Calculated properties

Calculations on BaClNPb (space group Pmm2, No. 25) (at 6 GPa) with DFT-PBEsol yield a density of states within about 0.2 eV of the Fermi level of 0.217 states/eV per atom and a mean Fermi velocity of 4.932 10⁵ m/s.

With PBEsol+SOC, we obtain for B19 AuTi martensite a magnetic moment of 0.26 μB/atom.

With r2SCAN shifted to the HSE06 gap, we obtain for H7LiMg2Ru (space group P63/mmc, No. 194) a refractive index at 589 nm (across c) of 2.06 and a refractive index at 589 nm (along c) of 1.96.

Calculations on Fr2Rh3Se4 (space group Fmmm, No. 69) with r2SCAN+rVV10 yield a distance to the next valence band of its spin of 0.01 eV.

With DFT-r2SCAN, we obtain for F6Hg2Pa (space group P-31m, No. 162) a daylight through a 10 nm film of 96 %, a width of hyperbolic range of 1.33 eV and a mean interband ε2 from 800 to 2500 nm of 0.00.

Calculations on Ag2CuMo2 (space group I4mm, No. 107) (uniaxial strain ε = +1.6% along [001]) with EAM (force field) (remark: doubtful: it relaxed to a cell whose proportions differ from the given one's by over 8%) yield a lowest optical phonon at the zone centre (negative if imaginary) of 69.19 cm⁻¹.

Calculations on Fd-3m Si(111) on P-3m1 MgAl2C2(0001) with r2SCAN+rVV10 with HSE06 band edges yield a valence offset (film less substrate) of 0.285 eV and a conduction offset (film less substrate) of -1.13 eV.

With DFT-r2SCAN, we obtain for MgNa2Si (space group P63/mmc, No. 194) a shear modulus of 25.4 GPa, a Young's modulus of 59.9 GPa, a Poisson ratio of 0.18, a density of 1.74 g/cm³, a hydrostatic bulk modulus of 29.5 GPa and a universal anisotropy index of 0.42.

With r2SCAN shifted to the HSE06 gap, we obtain for Ba2O6RhRu (space group C2/m, No. 12) a refractive index at 589 nm (at 46° from a) of 3.07, a refractive index at 589 nm (along b) of 3.13 and a refractive index at 589 nm (at 28° from c) of 3.23.

With r2SCAN+rVV10, we obtain for CaIn2Sb (space group I-4m2) a states at the Fermi level of 0.37 per eV per atom.

With DFT-HSE06, we obtain for the (v_{Ca}–v_{Ca}) defect complex in cubic CaF2 (remark: the host may rearrange around v_Ca–v_Ca(0); the host may rearrange around v_Ca(+1); a lower state of v_Ca(+1) may be missing) a binding energy (positive if they attract) (Fermi level at the host's own trapped hole's level) of -0.13 eV.

Calculations on F6PTl (space group Pa-3, No. 205) with r2SCAN+rVV10 yield a density of 5.13 g/cm³, an energy above competing phases of -141 meV/atom and a cohesive energy of 4.11 eV/atom. As measured, F6PTl (cubic, Fm-3m) has a density of 4.6 g/cm³.